At the r2SCAN level, Pd6HgAl (Fm-3m) shows a formation energy of -0.3 eV/atom.
According to r2SCAN, a disordered solid solution of FeSi1−xRhx (x = 0.767) (Pm-3m) (remark: The cell didn't keep the structure that is given, since its atoms moved up to 1.5 Å from their sites and it was strained by 24%, so its values are those of a distorted form) has a formation energy of -0.2 eV/atom.
According to rev-vdW-DF2, TiSn4S7Se3 (P3m1) has a formation energy of -0.6 eV/atom.
At the r2SCAN level, CrMo2S4 (C2/c) shows a formation energy of -0.9 eV/atom.
According to PBE0, BaSrTiSnO6 (F-43m) has a formation energy of -2.8 eV/atom.
At the PBEsol level, CdCu3S3Se (Pmm2) shows a formation energy of -0.3 eV/atom.
At the r2SCAN+rVV10 level, triclinic C15H11BrO (P-1) shows a formation energy of 0.0 eV/atom.
At the r2SCAN+U level, ZnMn2SnO6 (R3) shows a formation energy of -1.9 eV/atom.